{"compound": "Ta5NiRu6", "space_group": "Immm", "method": "r2SCAN", "volume per atom [A^3/atom]": 15.2}